First-principles data

Within r2SCAN, CsSO3F (P21/c) is found to have a band gap E_g neglecting spin-orbit coupling (r2SCAN) of 6.28 eV. trigonal Cl6 In1 Sc1 Sn1 (P312) was studied in r2SCAN+rVV10 shifted to the HSE06 gap, where its direct optical absorption onset E_onset at 1 μm⁻¹ equals 3.72 eV, its computed offset of the absorption onset above the band gap equals 0.15 eV, its direct optical absorption onset E_onset at 10 μm⁻¹ equals 3.78 eV, its α_dir(589 nm) equals 0.00 per μm and its maximum theoretical PV efficiency for a 0.5-micrometer-thick absorber (direct absorption only) equals 0.5 %. Within r2SCAN+U shifted to the HSE06 gap, monoclinic Na1 O5 Ti1 U1 (C2/c) is found to have a real part of the refractive index at 589 nm with the electric field 17° off the a axis of 1.91, a refractive index for 589 nm light polarised parallel to the b-axis of 1.94 and a n(589 nm) at 10° from c of 1.96. Within r2SCAN, tetragonal Ba1 Cu2 O4 (I41/a) (evaluated at temperature T = 300 K) is found to have a lattice thermal conductivity κ_L in the a direction of 8.0 W/(m·K), a phonon thermal conductivity along b of 8.0 W/(m·K) and a lattice thermal conductivity along the c axis of 6.9 W/(m·K).